DFT results

Compound  Space group  Functional  Result
Co2HfSi  Fm-3m  DFT-r2SCAN  N_3d(EF) of Co in states/(eV·Co atom) 0.15; N_5d(EF) of Hf in states/(eV·Hf atom) 0.23; N_3p(EF) of Si in states/(eV·Si atom) 0.098
CuCo5Ti6  Immm  DFT-r2SCAN  N_3d(EF) of Ti in states/(eV·Ti atom) 0.82; N_3d(EF) of Co in states/(eV·Co atom) 0.24; N_3d(EF) of Cu in states/(eV·Cu atom) 0.17
SrLa2Ag2  Cmcm  DFT-r2SCAN  N_4d(EF) of Sr in states/(eV·Sr atom) 0.69; N_5d(EF) of La in states/(eV·La atom) 1.35; N_4f(EF) of La in states/(eV·La atom) 0.13; N_4d(EF) of Ag in states/(eV·Ag atom) 0.068
IrGaCaO6  P-31c  DFT-r2SCAN  N_3d(EF) of Ca in states/(eV·Ca atom) 0.058; N_4s(EF) of Ga in states/(eV·Ga atom) 0.018; N_4p(EF) of Ga in states/(eV·Ga atom) 0.033; N_5d(EF) of Ir in states/(eV·Ir atom) 1.19; N_2p(EF) of O in states/(eV·O atom) 0.34
PaIn2LiTe4  P2/m  r2SCAN+rVV10  N_5s(EF) of In in states/(eV·In atom) 0.015; N_5p(EF) of In in states/(eV·In atom) 0.019; N_6d(EF) of Pa in states/(eV·Pa atom) 0.068; N_5f(EF) of Pa in states/(eV·Pa atom) 0.99; N_5s(EF) of Te in states/(eV·Te atom) 0.001; N_5p(EF) of Te in states/(eV·Te atom) 0.010
La2Ir4Sb3As  P-4m2  DFT-r2SCAN  N_4p(EF) of As in states/(eV·As atom) 0.19
NiCo3  Pm-3m  DFT-r2SCAN  N_3d(EF) of Co in states/(eV·Co atom) 0.65; N_3d(EF) of Ni in states/(eV·Ni atom) 0.60
Ag6TeF12  R-3  DFT-r2SCAN  N_4d(EF) of Ag in states/(eV·Ag atom) 0.80; N_5s(EF) of Te in states/(eV·Te atom) 0.092; N_5p(EF) of Te in states/(eV·Te atom) 0.026; N_2p(EF) of F in states/(eV·F atom) 0.18
SnMgTe2  R-3m  r2SCAN+rVV10  N_5s(EF) of Sn in states/(eV·Sn atom) 0.008; N_5p(EF) of Sn in states/(eV·Sn atom) 0.033; N_5s(EF) of Te in states/(eV·Te atom) 0.002; N_5p(EF) of Te in states/(eV·Te atom) 0.011
Sn2InMg3  Cmmm  DFT-r2SCAN  N_5s(EF) of In in states/(eV·In atom) 0.12; N_5p(EF) of In in states/(eV·In atom) 0.42; N_5s(EF) of Sn in states/(eV·Sn atom) 0.077; N_5p(EF) of Sn in states/(eV·Sn atom) 0.48
Pd2Ni2TiZrHfAs4  Pm  DFT-r2SCAN  N_5d(EF) of Hf in states/(eV·Hf atom) 0.10; N_4d(EF) of Zr in states/(eV·Zr atom) 0.15; N_3d(EF) of Ti in states/(eV·Ti atom) 0.23; N_3d(EF) of Ni in states/(eV·Ni atom) 0.12; N_4d(EF) of Pd in states/(eV·Pd atom) 0.054; N_4s(EF) of As in states/(eV·As atom) 0.003
Pd2LaSr  Amm2  DFT-r2SCAN  N_4d(EF) of Sr in states/(eV·Sr atom) 0.50; N_5d(EF) of La in states/(eV·La atom) 1.00; N_4f(EF) of La in states/(eV·La atom) 0.085; N_4d(EF) of Pd in states/(eV·Pd atom) 0.095
ZnCuLa2  Fm-3m  DFT-r2SCAN  N_5d(EF) of La in states/(eV·La atom) 1.49; N_4f(EF) of La in states/(eV·La atom) 0.11; N_3d(EF) of Cu in states/(eV·Cu atom) 0.25; N_3d(EF) of Zn in states/(eV·Zn atom) 0.022
In2Ag5O6  P-31m  DFT-r2SCAN  N_4d(EF) of Ag in states/(eV·Ag atom) 0.50; N_5s(EF) of In in states/(eV·In atom) 0.001; N_5p(EF) of In in states/(eV·In atom) 0.015; N_2p(EF) of O in states/(eV·O atom) 0.46
AIS (AgInS2)  Pmn21  r2SCAN+rVV10  N_4d(EF) of Ag in states/(eV·Ag atom) 0.036; N_5s(EF) of In in states/(eV·In atom) 0.005; N_5p(EF) of In in states/(eV·In atom) 0.003; N_3p(EF) of S in states/(eV·S atom) 0.039
RhCrNb2  P4/mmm  DFT-r2SCAN  N_4d(EF) of Nb in states/(eV·Nb atom) 0.74; N_3d(EF) of Cr in states/(eV·Cr atom) 0.43; N_4d(EF) of Rh in states/(eV·Rh atom) 0.76
InZr4Sc8  C2/m  DFT-r2SCAN  N_3d(EF) of Sc in states/(eV·Sc atom) 1.01; N_4d(EF) of Zr in states/(eV·Zr atom) 1.12; N_5s(EF) of In in states/(eV·In atom) 0.039; N_5p(EF) of In in states/(eV·In atom) 0.33
AgPd3Mg2  Cmmm  DFT-r2SCAN  N_4d(EF) of Pd in states/(eV·Pd atom) 0.11; N_4d(EF) of Ag in states/(eV·Ag atom) 0.047
Ga2Zn5Ag4  C2/m  DFT-r2SCAN  N_4d(EF) of Ag in states/(eV·Ag atom) 0.036; N_3d(EF) of Zn in states/(eV·Zn atom) 0.006; N_4s(EF) of Ga in states/(eV·Ga atom) 0.090; N_4p(EF) of Ga in states/(eV·Ga atom) 0.32
Ga4Sm9  I4/m  DFT-r2SCAN  N_5d(EF) of Sm in states/(eV·Sm atom) 0.84; N_4s(EF) of Ga in states/(eV·Ga atom) 0.019; N_4p(EF) of Ga in states/(eV·Ga atom) 0.30
Sn3NbLa  P63/mmc  DFT-r2SCAN  N_5d(EF) of La in states/(eV·La atom) 0.25; N_4f(EF) of La in states/(eV·La atom) 0.10; N_4d(EF) of Nb in states/(eV·Nb atom) 0.79; N_5s(EF) of Sn in states/(eV·Sn atom) 0.013; N_5p(EF) of Sn in states/(eV·Sn atom) 0.14
BiPd6Sr2Sb  C2/m  DFT-r2SCAN  N_4d(EF) of Sr in states/(eV·Sr atom) 0.19; N_4d(EF) of Pd in states/(eV·Pd atom) 0.31; N_6s(EF) of Bi in states/(eV·Bi atom) 0.040; N_6p(EF) of Bi in states/(eV·Bi atom) 0.60; N_5s(EF) of Sb in states/(eV·Sb atom) 0.033; N_5p(EF) of Sb in states/(eV·Sb atom) 0.53
CoTaSi  P21/m  DFT-r2SCAN  N_5d(EF) of Ta in states/(eV·Ta atom) 0.43; N_3d(EF) of Co in states/(eV·Co atom) 0.45; N_3p(EF) of Si in states/(eV·Si atom) 0.054
Ca3Ni4P4  Immm  DFT-r2SCAN  N_3d(EF) of Ca in states/(eV·Ca atom) 0.27; N_3d(EF) of Ni in states/(eV·Ni atom) 0.75; N_3p(EF) of P in states/(eV·P atom) 0.42